Simulation summary

MgZnC8O8N12H20Cl4 in #2
functional: HSE06+D3
calculated energy gap: 6.28 eV

RbLi2I2Br in #115
functional: hybrid DFT (HSE06)
calculated energy gap: 4.87 eV

V4Mn5Ru in #123
functional: DFT (r2SCAN)
calculated energy gap: 0.00 eV

ordered MgSn0.5Si0.5N2 in #82, (001) in-plane biaxial strain of -4.5%
functional: DFT-PBEsol
calculated energy gap: 2.26 eV

Fe5(TeO3)6Cl2 in #1
functional: hybrid DFT (HSE06)
calculated energy gap: 1.17 eV

Ba2SrCaC4O12 in Pm
functional: RS-DDH
calculated energy gap: 8.39 eV

Na2AgTlF6 in #146, pressure: 2.5 GPa
functional: DD-RSH-CAM
calculated energy gap: 5.80 eV

LaNiRhSi2 in #129
functional: hybrid DFT (HSE06)
calculated energy gap: 0.00 eV